Computed values

Pd6GeSb (P4/mmm) / r2SCAN meta-GGA / unscreened Drude ħω_p 3.70 eV / smallest eigenvalue of the unscreened plasma frequency tensor 3.53 eV / ħω of the lowest plasmon 14.38 eV / −ε′/ε″ (633 nm) 0.13 / solar absorptivity of the opaque material 38 % / T_lum (film thickness 10 nm) 13 %
Rh2TaZn (I4/mmm) / WC / near-Fermi-level density of states (DOS, window half-width ≈ 0.2 eV) 0.317 states/eV per atom / avg. Fermi velocity v_F 6.302 10⁵ m/s
Ba2CuPd3Sn4 (P-4m2) / r2SCAN meta-GGA / plasma frequency 4.25 eV / root-mean-square Fermi velocity 5.70 ×10⁵ m/s / λ × ρ_0 16.7 ×10⁻¹⁶ Ω m² / minimum unscreened plasma frequency 2.96 eV / largest intraband plasma frequency 4.76 eV / ρλ product along the best axis 13.1 ×10⁻¹⁶ Ω m²
Al2FeOs2Ti (P-3m1), (11-20)-oriented surface / r2SCAN meta-GGA / surface energy per unit area 2.49 J/m2
Cu2GaS3 (Imm2) / r2SCAN meta-GGA / volume per atom 18.2 Å3/atom
GeTi2Zr (Cmcm) / r2SCAN meta-GGA (remark: metallic, and in good metals electrons carry most of the heat) / B/G ratio 1.74 / longitudinal speed of sound 6.11 km/s / v_t 3.49 km/s / average sound velocity 3.88 km/s / characteristic Debye temperature Θ 440 K / minimum lattice thermal conductivity κ_min 1.1 W/m·K
Al2InLa3 (P-3m1) / r2SCAN meta-GGA / wavelength of the reflectance dip 600 nm / reflectance at the dip 55 %
C2H6N4Se2 (P2_1/c) / DFT-LDA / orientationally averaged effective hole mass (harmonic average) 1.405 m_0
NaCl-type holmium monobismuthide / r2SCAN with spin–orbit coupling (remark: The undoped crystal's own electrons and holes change the coefficient by 10 μV/K or more up to 10²¹ per cm³ at 300 K, up to 10²¹ at 600 K and up to 10²¹ at 900 K, and the second set's often at heavier doping and lower temperature too. Those values, of which some even have their sign reversed, hang on the overlap, and on giving electrons and holes the same relaxation time. r2SCAN can close a real gap. In the DFT code and without spin-orbit coupling, HSE06 gives these bands no gap) / electrical conductivity per relaxation time σ/τ of the undoped material at 300 K 140 ×10¹⁸ per Ω m s / electrical conductivity per relaxation time σ/τ of the undoped material at 600 K 140 ×10¹⁸ per Ω m s / electrical conductivity per relaxation time σ/τ of the undoped material at 900 K 140 ×10¹⁸ per Ω m s
LaPdSi2Zn (I-4m2) / r2SCAN meta-GGA / volume per atom 18.2 Å3/atom
CsRb3Au2P2 (Pm) / r2SCAN+rVV10 / average electron effective mass 0.37 m_0
KLaCu2Sb2S6 (Pmn21) / an optimally tuned hybrid (PBE-based) / tuned fraction of short-range exact exchange 25.9 % / Wannier spread Ω of the orbital used for tuning 2.59 Å²
CdGaSbTe (R3m) / HSE06 hybrid DFT / volume per atom 31.9 Å3/atom
Zr4NbCN4 (R3m), neutral N vacancy (site 2 of 4), 30-atom cell / GGA-PBEsol (remark: doubtful: it relaxed to a cell whose proportions differ from the given one's by over 8%) / near-Fermi-level density of states (DOS, window half-width ≈ 0.4 eV) 0.357 states/eV per atom
Ba3Bi2S4Te2 (R-3m) / HSE06 with spin–orbit coupling / undoped a-axis Seebeck coefficient at 300 K -257 μV K⁻¹ / undoped a-axis Seebeck coefficient at 600 K -183 μV K⁻¹ / undoped a-axis Seebeck coefficient at 900 K -149 μV K⁻¹
B2MnV2 (Immm) / r2SCAN meta-GGA / volume per atom 9.6 Å3/atom
C5H6AgN3O3 (P1) / r2SCAN+rVV10 / average atomic basin volume of silver from Bader analysis 21.1 Å^3 / average atomic basin volume of carbon from Bader analysis 9.8 Å^3 / average atomic basin volume of oxygen from Bader analysis 15.5 Å^3 / average atomic basin volume of nitrogen from Bader analysis 10.4 Å^3 / average atomic basin volume of hydrogen from Bader analysis 5.0 Å^3
AgOTiZr2 (P4/mmm) / r2SCAN meta-GGA / magnitude of C_Q(Ti) 20.5 MHz / Ti NQR frequency ν_NQR (highest line) 4.39 MHz / electric field gradient (EFG) V_zz at silver nuclei -2.17 ×10²¹ V/m² / η_Q(Ag) 0.00 / electric field gradient (EFG) V_zz at oxygen nuclei -1.80 ×10²¹ V/m² / η_Q(O) 0.00
MoSnTi2 (P4/mmm) / r2SCAN meta-GGA / volume per atom 17.1 Å3/atom
AgAuCo2Cu2Sn2 (Pmmm), 2/2 superlattice / GGA-PBEsol / near-Fermi-level density of states (DOS, window half-width ≈ 0.4 eV) 0.658 states/eV per atom / spin polarization around the Fermi energy -10.63 % / maximum spin magnetic moment on a single atom 0.308 μB
Al2ScZn (Cmcm) / r2SCAN meta-GGA / avg. Bader charge (Sc) 1.35 e / avg. Bader charge (Zn) -0.83 e / avg. Bader charge (Al) -0.26 e
ScNi6Cu6 (Immm) / r2SCAN meta-GGA / unscreened Drude ħω_p 4.15 eV / smallest eigenvalue of the unscreened plasma frequency tensor 3.62 eV / ħω of the lowest plasmon 9.23 eV / −ε′/ε″ (633 nm) 0.39 / solar absorptivity of the opaque material 34 % / T_lum (film thickness 10 nm) 24 %
In3Mg4Sn2 (P-1) / r2SCAN meta-GGA / unscreened Drude ħω_p 6.87 eV / smallest eigenvalue of the unscreened plasma frequency tensor 6.10 eV / ħω of the lowest plasmon 12.03 eV / −ε′/ε″ (633 nm) 1.1 / solar absorptivity of the opaque material 17 % / T_lum (film thickness 10 nm) 13 %
C6H4Cl2O2S (P21/c) / r2SCAN+rVV10 / hull distance 354 meV/atom / cohesive energy 4.66 eV per atom / mass per unit volume 1.86 g cm⁻³